Computed values

DFT-LDA run on Ba2FeVO6 in P4/mmm finished: unit-cell volume = 116.6 Å³, number of atoms in the cell = 10, volume per atom = 11.66 Å³
SevenNet-l3i5+D3(BJ) (machine-learned potential) run on Ca₂TiSnO₆ in I4/m finished: unit-cell volume = 239.9 Å³, number of formula units Z = 2
r2SCAN meta-GGA run on CrMoN₂ in R3m finished: unit-cell volume (hexagonal axes, 12 atoms) = 114.5 Å³
mBEEF run on GeNb₂GaSb₂ in P4̄m2 finished: unit-cell volume (Z = 1) = 111.2 Å³, volume per atom = 18.54 Å³
rev-vdW-DF2 run on InGa₂Te₃ in C2/m finished: unit-cell volume (Z = 4) = 773.6 Å³, volume per atom = 32.23 Å³
DFT (PBE) run on Na6BiAs in P4/mmm finished: unit-cell volume = 206.4 Å³, number of atoms in the cell = 8, volume per atom = 25.80 Å³
r2SCAN meta-GGA run on KAlSi in P4/nmm finished: unit-cell volume = 149.4 Å³, number of formula units Z = 2
r2SCAN meta-GGA run on Na₇CdPb in F222 finished: unit-cell volume (36 atoms) = 1228 Å³
DFT-LDA run on LaY3 in Pm-3m finished: unit-cell volume (Z = 1) = 121.7 Å³, volume per atom = 30.42 Å³
HSE06 hybrid DFT run on TiSnO₃ in R3̄ finished: unit-cell volume (hexagonal axes, Z = 6) = 513.0 Å³
DFT (PBEsol) run on Zn₂InAl₃O₈ in R3̄m finished: unit-cell volume (hexagonal axes) = 430.5 Å³, number of atoms in the cell = 42
SCAN run on SnGe₄SiN₈ in I4̄ finished: unit-cell volume (28 atoms) = 327.7 Å³, volume per atom = 11.70 Å³
vdW-DF-cx run on Li₂ZnGeS₄ in I4̄2m finished: unit-cell volume = 322.1 Å³, number of formula units Z = 2
r2SCAN meta-GGA run on Mg₂Co₁₂As₇ in P6̄ finished: unit-cell volume (Z = 1) = 269.0 Å³
DFT (PBEsol) run on CdZn₅S₅Se in P3m1 finished: unit-cell volume (12 atoms) = 247.7 Å³
HSE06 hybrid DFT run on LaYCu4Si4 in Cmmm finished: unit-cell volume (Z = 2) = 329.3 Å³, volume per atom = 16.46 Å³
SCAN+rVV10 run on AuAg in P4/nmm finished: unit-cell volume (4 atoms) = 68.06 Å³
DFT (PBEsol) run on Zr3Ga5 in Cmcm finished: unit-cell volume = 554.6 Å³, number of atoms in the cell = 32
PET-MAD-S 1.6 (machine-learned potential) run on Co₂NF in P4̄m2 finished: unit-cell volume (4 atoms) = 39.00 Å³, volume per atom = 9.750 Å³
r2SCAN meta-GGA run on GdFeO3-type TmVO₃ finished: unit-cell volume = 218.2 Å³, number of atoms in the cell = 20
PBE+D3(BJ) run on Hf₄SeS₇ in P3m1 finished: unit-cell volume = 264.5 Å³, number of atoms in the cell = 12
r2SCAN meta-GGA run on GdNi₄Sn in Cmmm finished: unit-cell volume (Z = 2) = 181.5 Å³
DFT (PBEsol) run on NbPt₂ in Fd3̄m finished: unit-cell volume = 389.1 Å³, number of atoms in the cell = 24, volume per atom = 16.21 Å³
r2SCAN+D3(BJ) run on NbVO₅ in Pmn2₁ finished: unit-cell volume (Z = 2) = 182.1 Å³